DFT results

r²SCAN+rVV10 predicts that ZnCd2 in P-3m1, trigonal has a magnetic moment of 0.00 μB per formula unit.

r²SCAN+rVV10 predicts that Al2InZnAsSe4 in C2, monoclinic has a magnetic moment of 0.00 μB per formula unit.

DFT (r2SCAN) predicts that ScMn2SiC in Cmcm has a magnetic moment of 3.27 μB per formula unit.

r²SCAN+rVV10 predicts that Bi3O2SeSI in P4nc has a magnetic moment of 0.00 μB per formula unit.

DFT (r2SCAN) gives Mo3Nb8RhO32 in P1, triclinic (remark: the magnetic order is undecided) a magnetic moment of 3.00 μB per formula unit.

r²SCAN+rVV10 predicts that PdCoGe in P4/nmm (remark: other calculations of this phase find no net moment) has a magnetic moment of 0.86 μB per formula unit.

mBEEF gives FeMgO2 in P4/mmm, tetragonal (remark: another spin order may be lower) a magnetic moment of 4.0 μB per formula unit.

r²SCAN+rVV10 predicts that LiMg11HgAu5Al6O24 in P2/m has a magnetic moment of 0.00 μB per formula unit.

DFT (r2SCAN) predicts that Al2Fe21B6 in Fm-3m, cubic has a magnetic moment of 49.93 μB per formula unit.

HSE06+D3 predicts that ZnBe3Te4 in Pmn21 has a magnetic moment of 0.00 μB per formula unit.

DFT (r2SCAN) predicts that niobium disilicide (NbSi2) in Cmcm, orthorhombic has a magnetic moment of 0.00 μB per formula unit.

r²SCAN+U predicts that FeCa3O4 in R-3m, rhombohedral (remark: the magnetic order is undecided) has a magnetic moment of 4.0 μB per formula unit.

DFT (r2SCAN) predicts that SnKCs3O4 in P-1, triclinic has a magnetic moment of 0.00 μB per formula unit.

r²SCAN+U predicts that CrAlLi2O4 in P2/m, monoclinic has a magnetic moment of 0.00 μB per formula unit.

DFT (r2SCAN) predicts that hexagonal YPdAl in P-62m has a magnetic moment of 0.00 μB per formula unit.

DFT (PBEsol) predicts that Nb2FeLaO7Br in P4/mmm, tetragonal (remark: another spin order may be lower) has a magnetic moment of 4.22 μB per formula unit.